Within SevenNet-0 (machine-learned potential), Mg3CdO4 (space group R-3m) is found to have a volume of the conventional unit cell (hexagonal axes) of 510.7 Å³ and a number of formula units Z of 6.
Sc3Bi2Te (space group P-3m1, #164) was studied in PBEsol, where its volume of the conventional unit cell equals 153.6 Å³ and its number of formula units Z equals 1.
ZrPt2In7 (space group I4/mmm, #139) was studied in r2SCAN, where its volume of the conventional unit cell (Z = 2) equals 440.6 Å³ and its volume per atom equals 22.03 Å³.
Within r²SCAN+D4, Al2CF2 (space group R3m, #160) is found to have a volume of the conventional unit cell (hexagonal axes, 15 atoms) of 177.6 Å³ and a volume per atom of 11.84 Å³.
Within PBE, GeBi2S2Te2 (space group I-4m2, #119) is found to have a volume of the conventional unit cell (14 atoms) of 401.9 Å³ and a volume per atom of 28.71 Å³.
HfZr2S4Se2 (space group Cm, #8) was studied in vdW-DF3-opt1, where its volume of the conventional unit cell equals 411.7 Å³ and its number of atoms in the cell equals 18.
Ca5AuGa2 (space group I4/mcm) was studied in r2SCAN, where its volume of the conventional unit cell equals 913.0 Å³, its number of atoms in the cell equals 32 and its volume per atom equals 28.53 Å³.
Cr4Ag5In (space group P4/mmm, #123) was studied in PBE, where its volume of the conventional unit cell (Z = 1) equals 177.9 Å³ and its volume per atom equals 17.79 Å³.
CsSc8Ge4N3 (space group P4/mmm, #123) was studied in r2SCAN, where its volume of the conventional unit cell equals 329.6 Å³, its number of atoms in the cell equals 16 and its volume per atom equals 20.60 Å³.
Zr2WNi (space group P4/mmm, #123) was studied in r2SCAN, where its volume of the conventional unit cell (4 atoms) equals 70.40 Å³ and its volume per atom equals 17.60 Å³.
Within PET-OMAD-S (machine-learned potential), Si2GeC (space group P-4m2, #115) is found to have a volume of the conventional unit cell (Z = 1) of 59.88 Å³ and a volume per atom of 14.97 Å³.
Sc4Co2Cu (space group R-3m, #166) was studied in WC, where its volume of the conventional unit cell (hexagonal axes, 21 atoms) equals 353.0 Å³.